Computed values

When In5Au6 (#12) is calculated with HSE06, the volume of the conventional unit cell is 463.8 Å³ and the number of atoms in the cell is 22. When MgZn2O3 (Cm) is calculated with AM05, the unit-cell volume (24 atoms) is 288.4 Å³.